Computed values

With r²SCAN, we obtain for ZnZrO3 (zinc zirconium oxide) (space group R-3c) a zinc electric field gradient (V_zz) of 15.9 ×10²¹ V/m², a η_Q(Zn) of 0.00, an abs(C_Q) for Zn of 46.9 MHz, a highest pure quadrupole resonance frequency of zinc of 14.1 MHz, a zirconium electric field gradient (V_zz) of -0.80 ×10²¹ V/m² and a η_Q(Zr) of 0.00.
With r²SCAN+rVV10, we obtain for Ba5WN5 (space group C2/m) a tungsten electric field gradient (V_zz) of 3.72 ×10²¹ V/m² and a η_Q(W) of 0.42.
Calculations on Sr2MgAu (space group R3m) with r²SCAN yield a magnesium electric field gradient (V_zz) of 2.07 ×10²¹ V/m², a η_Q(Mg) of 0.00, an abs(C_Q) for Mg of 9.97 MHz and a highest pure quadrupole resonance frequency of magnesium of 2.99 MHz.
With r²SCAN, we obtain for ZrNiPtZn (space group I-4m2) a zirconium electric field gradient (V_zz) of 0.96 ×10²¹ V/m², a η_Q(Zr) of 0.00, an abs(C_Q) for Zr of 4.08 MHz, a highest pure quadrupole resonance frequency of zirconium of 1.22 MHz, a nickel electric field gradient (V_zz) of -4.57 ×10²¹ V/m² and a η_Q(Ni) of 0.00.
Calculations on Tl2Fe(CO3)2 (space group C2/m) with r²SCAN+U+rVV10 yield a thallium electric field gradient (V_zz) of 9.12 ×10²¹ V/m², a η_Q(Tl) of 0.02, an iron electric field gradient (V_zz) of -17.1 ×10²¹ V/m², a η_Q(Fe) of 0.88, a carbon electric field gradient (V_zz) of 2.77 ×10²¹ V/m² and a η_Q(C) of 0.05.
Calculations on the Sc-Ga-Al compound Sc9GaAl2 (space group P4/mmm) with r²SCAN yield a gallium electric field gradient (V_zz) of 0.25 ×10²¹ V/m², a η_Q(Ga) of 0.00, an abs(C_Q) for Ga of 1.04 MHz, a highest pure quadrupole resonance frequency of gallium of 0.518 MHz, an aluminum electric field gradient (V_zz) of -0.05 ×10²¹ V/m² and a η_Q(Al) of 0.00.
With r²SCAN, we obtain for Ag3Au2Zn2 (space group Immm) a zinc electric field gradient (V_zz) of 5.56 ×10²¹ V/m², a η_Q(Zn) of 0.61, an abs(C_Q) for Zn of 16.4 MHz and a highest pure quadrupole resonance frequency of zinc of 4.63 MHz.
With r²SCAN, we obtain for BaAg6Se4 (barium silver selenide) (space group I4/mmm) a barium electric field gradient (V_zz) of 0.90 ×10²¹ V/m², a η_Q(Ba) of 0.00, an abs(C_Q) for Ba of 5.16 MHz and a highest pure quadrupole resonance frequency of barium of 2.58 MHz.